DFT results

LDA run on trigonal CrSSe [#156] (remark: another spin order may be lower) finished: M_tot per f.u. = 2.10 Bohr magnetons
r2SCAN run on tetragonal TaNaO₃ finished: M_tot per f.u. = 0.00 Bohr magnetons
LDA run on Y2Mn2Se7 [Fd-3m] (remark: not the ground state) finished: M_tot per f.u. = 6.25 Bohr magnetons
r2SCAN+U run on monoclinic NiCu₂F₈ [#13] finished: M_tot per f.u. = 0.00 Bohr magnetons
r2SCAN run on KCuZnTe2 [I-4m2] finished: M_tot per f.u. = 0.00 Bohr magnetons
r2SCAN run on orthorhombic Sn₃InNiSr [#63] finished: M_tot per f.u. = 0.00 Bohr magnetons
r2SCAN run on orthorhombic TiLi₅N₃ [#44] finished: M_tot per f.u. = 0.00 Bohr magnetons
r2SCAN+rVV10 run on FeSe [Pnma] finished: M_tot per f.u. = 0.00 Bohr magnetons
r2SCAN+U run on CaCoMnO5 [P-1] finished: M_tot per f.u. = 0.00 Bohr magnetons
r2SCAN run on cubic Pt₂CuS₄ [#227] finished: M_tot per f.u. = 0.00 Bohr magnetons
r2SCAN+rVV10 run on orthorhombic Sc₄GeS₂ [#63] finished: M_tot per f.u. = 0.00 Bohr magnetons
r2SCAN run on BaMn3O6 [C2/m] finished: M_tot per f.u. = 0.00 Bohr magnetons